According to SOGGA, a neutral vacant Si site (10-fold site) in IrCo3Si2 (Pmc2_1) (24-atom supercell, referenced to the pure elements) (remark: doubtful: it includes the strain energy of another functional's geometry) has a formation enthalpy of 4.18 eV.